Computed values

Task: estimate the r²SCAN+rVV10 result for C2H8Ag2ClN5O3S2 in P-1.
Answer: occupation n_3p per Cl atom 5.6 and chlorine 3p band centre (filled states only, valence band top at zero) -2.39 eV

Task: estimate the r²SCAN+rVV10 result for C5H12ClGaO in P2_1/c, monoclinic.
Answer: occupation n_4s per Ga atom 0.8, gallium 4s band centre (filled states only, valence band top at zero) -5.58 eV, occupation n_4p per Ga atom 1.0, gallium 4p band centre (filled states only, valence band top at zero) -3.30 eV, occupation n_1s per H atom 0.8 and hydrogen 1s band centre (filled states only, valence band top at zero) -4.85 eV

Q: What does r2SCAN meta-GGA give for Sc6Ga2CO in P4/mmm?
A: The occupation n_2p per C atom is 3.5, the carbon 2p band centre (filled states only, Fermi level at zero) is -2.94 eV, the occupation n_2p per O atom is 4.9 and the oxygen 2p band centre (filled states only, Fermi level at zero) is -7.13 eV.

Q: What does r2SCAN meta-GGA give for Mg5Zr3 in P4/mmm?
A: The occupation n_4d per Zr atom is 3.2 and the zirconium 4d band centre (filled states only, Fermi level at zero) is -1.46 eV.

Q: What does r2SCAN meta-GGA give for SnRh2As in P2_1/m, monoclinic?
A: The occupation n_4s per As atom is 1.6, the arsenic 4s band centre (filled states only, Fermi level at zero) is -12.07 eV, the occupation n_4p per As atom is 3.3 and the arsenic 4p band centre (filled states only, Fermi level at zero) is -4.63 eV.

Q: What does r2SCAN meta-GGA give for Tl2Ba2AgO6 in C2/m?
A: The occupation n_5p per Ba atom is 5.9, the barium 5p band centre (filled states only, Fermi level at zero) is -12.40 eV, the occupation n_2p per O atom is 4.9 and the oxygen 2p band centre (filled states only, Fermi level at zero) is -3.59 eV.

Task: estimate the r²SCAN+U result for TaTiCa2O6 in C2/m, monoclinic.
Answer: occupation n_3d per Ti atom 2.1, titanium 3d band centre (filled states only, valence band top at zero) -3.71 eV, occupation n_5d per Ta atom 2.4, tantalum 5d band centre (filled states only, valence band top at zero) -6.52 eV, occupation n_2p per O atom 5.1 and oxygen 2p band centre (filled states only, valence band top at zero) -5.02 eV

Task: estimate the r2SCAN meta-GGA result for In2ZnBa5 in Pbam, orthorhombic.
Answer: occupation n_5p per In atom 3.2 and indium 5p band centre (filled states only, Fermi level at zero) -0.83 eV

Task: estimate the r2SCAN meta-GGA result for AlInSr3Si2 in Imm2, orthorhombic.
Answer: occupation n_3p per Si atom 3.7 and silicon 3p band centre (filled states only, Fermi level at zero) -1.99 eV

Task: estimate the r²SCAN+rVV10 result for C10H18AuClCuN4O4 in C222_1, orthorhombic.
Answer: occupation n_2p per N atom 3.7, nitrogen 2p band centre (filled states only, valence band top at zero) -4.81 eV, occupation n_1s per H atom 0.7, hydrogen 1s band centre (filled states only, valence band top at zero) -5.06 eV, occupation n_3d per Cu atom 9.3 and copper 3d band centre (filled states only, valence band top at zero) -2.14 eV

Q: What does r2SCAN meta-GGA give for AgMnHf2 in P4/mmm, tetragonal?
A: The occupation n_5d per Hf atom is 3.1, the hafnium 5d band centre (filled states only, Fermi level at zero) is -2.29 eV, the occupation n_3d per Mn atom is 6.0, the manganese 3d band centre (filled states only, Fermi level at zero) is -1.62 eV, the occupation n_4d per Ag atom is 9.7 and the silver 4d band centre (filled states only, Fermi level at zero) is -5.53 eV.

Task: estimate the r²SCAN+rVV10 result for Ca7TeBr12 in R-3, rhombohedral.
Answer: occupation n_5s per Te atom 1.8, tellurium 5s band centre (filled states only, valence band top at zero) -9.06 eV, occupation n_5p per Te atom 5.4, tellurium 5p band centre (filled states only, valence band top at zero) -0.40 eV, occupation n_4p per Br atom 5.7 and bromine 4p band centre (filled states only, valence band top at zero) -1.76 eV

Q: What does r²SCAN+rVV10 give for GdKGeSe4 in P2_1, monoclinic?
A: The occupation n_3p per K atom is 6.0, the potassium 3p band centre (filled states only, valence band top at zero) is -13.33 eV, the occupation n_5d per Gd atom is 1.7, the occupation n_4f per Gd atom is 7.1, the gadolinium 4f band centre (filled states only, valence band top at zero) is -4.70 eV and the occupation n_4s per Ge atom is 1.2.

Task: estimate the r2SCAN meta-GGA result for GaLaSr2O5 in Fmmm, orthorhombic.
Answer: occupation n_5d per La atom 1.2, lanthanum 5d band centre (filled states only, valence band top at zero) -2.40 eV, occupation n_4f per La atom 0.2, lanthanum 4f band centre (filled states only, valence band top at zero) -1.51 eV, occupation n_4s per Ga atom 0.5 and gallium 4s band centre (filled states only, valence band top at zero) -5.42 eV

Task: estimate the r2SCAN meta-GGA result for rooseveltite (bismuth arsenate).
Answer: occupation n_6s per Bi atom 1.9, bismuth 6s band centre (filled states only, valence band top at zero) -7.81 eV, occupation n_6p per Bi atom 1.2, bismuth 6p band centre (filled states only, valence band top at zero) -3.76 eV, occupation n_4s per As atom 0.5 and arsenic 4s band centre (filled states only, valence band top at zero) -8.25 eV

Q: What does r2SCAN meta-GGA give for zinc silicate (Zn2SiO4) in Pnma, orthorhombic?
A: The occupation n_3d per Zn atom is 10, the zinc 3d band centre (filled states only, valence band top at zero) is -4.18 eV, the occupation n_3p per Si atom is 0.9, the silicon 3p band centre (filled states only, valence band top at zero) is -4.59 eV, the occupation n_2p per O atom is 5.3 and the oxygen 2p band centre (filled states only, valence band top at zero) is -3.11 eV.